First-principles data

Task: estimate the DFT (r2SCAN) result for BaHfTe2 (space group Cmcm).
Answer: energy of formation -1.39 eV/atom